Computed values

At the r2SCAN meta-GGA level, hexagonal MgCN$_{2}$ (magnesium carbodiimide) [No. 194] shows an energy above hull of 0.0 meV/atom, a cohesive energy of 5.48 eV/atom and a density of 2.46 g/cm³.